Calculations on PdGa2Al8 (space group C2/m) with DFT-r2SCAN yield a L* (CIELAB colour) of 93, an a* (CIELAB colour) of 0.00, a b* (CIELAB color) of -1 and a chroma C* of 1.
With DFT-r2SCAN, we obtain for Mn2TiAl (space group No. 123) a L* (CIELAB colour) of 75, an a* (CIELAB colour) of 1, a b* (CIELAB color) of -4 and a chroma C* of 4.
With DFT-r2SCAN, we obtain for BaSr2Al4 (space group No. 71) a L* (CIELAB colour) of 71, an a* (CIELAB colour) of 0.00, a b* (CIELAB color) of 0.00 and a chroma C* of 0.00.
Calculations on PtIn6Bi2 (space group No. 189) with r2SCAN+rVV10 yield a L* (CIELAB colour) of 89, an a* (CIELAB colour) of -2, a b* (CIELAB color) of 2 and a chroma C* of 2.
With DFT-r2SCAN, we obtain for Ag9InAl2 (space group No. 123) a L* (CIELAB colour) of 91, an a* (CIELAB colour) of 0.00, a b* (CIELAB color) of 9 and a chroma C* of 9.
With DFT-r2SCAN, we obtain for CaAu3Sn2 (space group No. 12) a L* (CIELAB colour) of 83, an a* (CIELAB colour) of 1, a b* (CIELAB color) of 3 and a chroma C* of 3.
Calculations on Nb5GaAs2 (space group No. 140) with DFT-r2SCAN yield a L* (CIELAB colour) of 79, an a* (CIELAB colour) of 0.00, a b* (CIELAB color) of 3 and a chroma C* of 3.
Calculations on LaPdAl6 (space group P4/mmm) with DFT-r2SCAN yield a L* (CIELAB colour) of 80, an a* (CIELAB colour) of 1, a b* (CIELAB color) of 0.00 and a chroma C* of 1.
With DFT-r2SCAN, we obtain for BaAg3Au (space group I4mm) a L* (CIELAB colour) of 81, an a* (CIELAB colour) of 0.00, a b* (CIELAB color) of 6 and a chroma C* of 6.
Calculations on Ba2Ag4Sb3As (space group P-4m2) with r2SCAN+rVV10 yield a L* (CIELAB colour) of 66, an a* (CIELAB colour) of -1, a b* (CIELAB color) of -8 and a chroma C* of 8.
Calculations on Mg2PdPt3Si4 (space group P-4m2) with DFT-r2SCAN yield a L* (CIELAB colour) of 80, an a* (CIELAB colour) of -2, a b* (CIELAB color) of 4 and a chroma C* of 4.
Calculations on Pd3Cu2In (space group No. 65) with DFT-r2SCAN yield a L* (CIELAB colour) of 81, an a* (CIELAB colour) of -1, a b* (CIELAB color) of 4 and a chroma C* of 4.
With DFT-r2SCAN, we obtain for Sr2Cu2Si (space group No. 15) a L* (CIELAB colour) of 78, an a* (CIELAB colour) of 0.00, a b* (CIELAB color) of 4 and a chroma C* of 4.
With DFT-r2SCAN, we obtain for ZrFeCoSi2 (space group No. 119) a L* (CIELAB colour) of 71, an a* (CIELAB colour) of 4, a b* (CIELAB color) of 1 and a chroma C* of 4.
With DFT-r2SCAN, we obtain for Cu2PdGeS4 (space group I-42m) a L* (CIELAB colour) of 52, an a* (CIELAB colour) of -5, a b* (CIELAB color) of 0.00 and a chroma C* of 5.
Calculations on TiVCP (space group No. 186) with DFT-r2SCAN yield a L* (CIELAB colour) of 76, an a* (CIELAB colour) of 0.00, a b* (CIELAB color) of 5 and a chroma C* of 5.
Calculations on MoPt6Zn (space group No. 123) with DFT-r2SCAN yield a L* (CIELAB colour) of 86, an a* (CIELAB colour) of 1, a b* (CIELAB color) of -2 and a chroma C* of 2.
Calculations on Ti5Ir4Cu (space group P4/mmm) with DFT-r2SCAN yield a L* (CIELAB colour) of 71, an a* (CIELAB colour) of 0.00, a b* (CIELAB color) of -4 and a chroma C* of 4.
Calculations on Ca2Pd4SnSi3 (space group No. 115) with DFT-r2SCAN yield a L* (CIELAB colour) of 86, an a* (CIELAB colour) of -2, a b* (CIELAB color) of 12 and a chroma C* of 12.
With DFT-r2SCAN, we obtain for Ag3In2Ga (space group Cmcm) a L* (CIELAB colour) of 91, an a* (CIELAB colour) of 0.00, a b* (CIELAB color) of 3 and a chroma C* of 3.
Calculations on MoRh5In4 (space group No. 123) with DFT-r2SCAN yield a L* (CIELAB colour) of 78, an a* (CIELAB colour) of 0.00, a b* (CIELAB color) of 6 and a chroma C* of 6.
Calculations on LaPdZn2 (space group No. 63) with DFT-r2SCAN yield a L* (CIELAB colour) of 81, an a* (CIELAB colour) of -2, a b* (CIELAB color) of 4 and a chroma C* of 4.
With DFT-r2SCAN, we obtain for SrRh2H7 (space group No. 65) a L* (CIELAB colour) of 79, an a* (CIELAB colour) of -1, a b* (CIELAB color) of 13 and a chroma C* of 13.
With DFT-r2SCAN, we obtain for LiAm2O3 (space group No. 71) a L* (CIELAB colour) of 47, an a* (CIELAB colour) of 5 and a b* (CIELAB color) of 11.